DFT results

Calculations on TlHgCoCl5 in C2/c with r2SCAN+U+rVV10 yield a mean energy of the filled cobalt 3d states measured from the valence band edge of -3.05 eV, a number of electrons in occupied 3p states per Cl atom of 5.6 and a mean energy of the filled chlorine 3p states measured from the valence band edge of -2.11 eV.

With r2SCAN+U, we obtain for Tl2NpO2F4 in C2/m, No. 12 a formation energy relative to the convex hull of 3 meV/atom and a D_calc of 7.79 g/cm3.

Calculations on K2BiHCl6 in P1, No. 1 with r2SCAN+rVV10 shifted to the HSE06 gap yield an absorption threshold for vertical transitions at α = 1 μm⁻¹ of 4.87 eV, a calculated absorption onset relative to the band gap of 0.02 eV, an absorption threshold for vertical transitions at α = 10 μm⁻¹ of 5.01 eV, an α_dir(589 nm) of 0.00 per μm and a maximum theoretical PV efficiency for a 0.5-micrometer-thick absorber (direct absorption only) of 0.0 %.

With r2SCAN meta-GGA, we obtain for FeTi3S6 in R-3 a V/N of 17.6 Å^3/atom.

With SG4, we obtain for Hf3Sc3CoSb2 in P-62m, No. 189 (remark: without LO-TO splitting) a highest Γ-point phonon frequency of 230 cm⁻¹.

Calculations on Ni2Fe3Sn(PO4)6 (01-12) in R3, No. 146 (outermost layer a half layer of Ni, subsurface 2 O and 4 O) with r2SCAN meta-GGA yield a WF of 7.32 eV.

With r2SCAN meta-GGA, we obtain for HfPt5P in P4/mmm, No. 123 an average partial charge on hafnium by Bader partitioning of 2.04 e, an average partial charge on platinum by Bader partitioning of -0.46 e and an average partial charge on phosphorus by Bader partitioning of 0.24 e.

With r2SCAN+U, we obtain for Ca2NiSbO6 in P-1, No. 2 a compression modulus of 150 GPa.

Calculations on Cd2Si2P3Bi in C2 with DFT (PBEsol) yield a lowest Γ-point phonon frequency excluding acoustic modes (imaginary reported as negative) of 42.78 cm⁻¹.

Calculations on Sc4Si2N in I4/mmm, No. 139 with r2SCAN meta-GGA yield a C11 of 229 GPa, a C12 of 38.3 GPa, a C13 of 59.3 GPa, a C33 of 197 GPa, a C44 of 45.8 GPa and a C66 of 74.8 GPa.

Calculations on potassium hydroxide (KOH) in P2_1/c, No. 14 with RPBE yield a formation enthalpy of -1.23 eV atom⁻¹. In the lab, KOH (P21/m) shows a formation enthalpy of -424.8 kJ/mol (298 K).

Calculations on Mg4RhPtSn2 in P-6m2 with r2SCAN meta-GGA yield a real part of the dielectric constant at a wavelength of 633 nm of 1.1 and an Im(ε) at 633 nm of 19.